First-principles data

We ran LDA on La2SeSCl2 [#31] (remark: doubtful: it includes the strain energy of another functional's geometry) and found that its ΔE_mix vs. Pnma LaSeCl and Pnma LaSCl is 5.115 meV/atom.